First-principles data

Compound; Symmetry; System; Method; Remark; Result
Mn2FeGeN; P4/mmm; -; r²SCAN; -; "Mn 3d contribution to N(E_F) in states per eV per Mn atom 0.35; Fe 3d contribution to N(E_F) in states per eV per Fe atom 0.51; Ge 4s contribution to N(E_F) in states per eV per Ge atom 0.020; Ge 4p contribution to N(E_F) in states per eV per Ge atom 0.22; N 2p contribution to N(E_F) in states per eV per N atom 0.084"
BaLaMgNbO6; R3; -; r²SCAN; -; "calculated density 6.17 g/cc; signed distance to the hull of all other phases (positive above) 25 meV per atom; cohesive energy 6.41 eV per atom"
LiAc2HS3; #71; -; r²SCAN; -; "Ac 6d orbital occupancy per atom 1.8; Ac 5f orbital occupancy per atom 0.5; actinium 5f band centre (filled states only, valence band top at zero) -2.73 eV; H 1s orbital occupancy per atom 1.3; hydrogen 1s band centre (filled states only, valence band top at zero) -1.87 eV; S 3p orbital occupancy per atom 4.7"
indium gallium aluminum phosphide (InGa2AlP4); #156; Tl_In, substitution level 1/4; PBEsol; -; "theoretical largest E_g near the Fermi energy 0.864 eV; theoretical gap between the highest occupied and lowest unoccupied levels 0.864 eV"
yttrium zinc telluride (YZnTe2); #38; -; r²SCAN+rVV10; -; "Y 4d contribution to N(E_F) in states per eV per Y atom 0.31; Zn 3d contribution to N(E_F) in states per eV per Zn atom 0.005; Te 5s contribution to N(E_F) in states per eV per Te atom 0.004; Te 5p contribution to N(E_F) in states per eV per Te atom 0.12"
calcium chromium fluoride (CaCr2F10); #5; -; r²SCAN+U; "has imaginary modes; without LO-TO splitting"; highest-frequency Γ mode without LO–TO splitting 729 1/cm
sodium protactinium zirconium selenide (Na2Pa2ZrSe6); #12; -; r²SCAN+rVV10; -; "NN Zr–Se separation 2.77 Å; NN Pa–Se separation 2.85 Å; NN Na–Se separation 2.93 Å"
ZnAlAsSe; #160; V_Zn^0, Zn-rich limit; r²SCAN; -; formation energy E_f 3.07 eV
L12 NbZn3; Pm-3m; -; N12; -; lowest Γ-point phonon frequency excluding acoustic modes (imaginary reported as negative) 126.6 1/cm
MgAg2GeTe4; #40; -; HSE06; -; "calculated density 5.327 g/cc; average distance from each atom to its closest neighbor 2.667 Å; lattice parameter along the a axis 9.100 Å; lattice parameter b 9.062 Å; cell length c 12.44 Å"
Ba2BiSbO6; R-3; -2% biaxial strain in the (0001) plane; r²SCAN; doubtful: two programs disagree under PBEsol; "minimum distance from Ba to its nearest neighbors 2.744 Å; maximum distance from Ba to its first-shell neighbors 2.744 Å"
bismuth magnesium indium bromide (BiMgInBr6); #163; -; r²SCAN shifted to the HSE06 gap + spin-orbit coupling; -; "theoretical absorption onset energy minus bandgap 0.04 eV; E_onset (direct absorption, α = 10/μm) 2.36 eV; direct absorption coefficient at 589 nm 0.00 per μm; maximum theoretical PV efficiency for a 0.5-micrometer-thick absorber (direct absorption only) 18.1 %"